DFT results

Task: estimate the r2SCAN+rVV10 result for AgBr$_{4}$CsMg in P2$_{1}$/m.
Answer: hull distance 72 meV/atom, cohesive energy E$_{c}$ 3.08 eV per atom and theoretical density 4.29 g cm⁻³